Simulation summary

Q: What does r2SCAN+rVV10 give for PuSbI6 [C2]?
A: The ionisation energy I of the free-standing layer is 5.93 eV, the χ (monolayer) is 4.88 eV, the single-layer total magnetization is 5 μB per formula unit, the monolayer thickness excluding van der Waals radii is 3.54 Å, the interlayer spacing in the crystal is 6.94 Å and the shortest interlayer contact is 4.20 Å.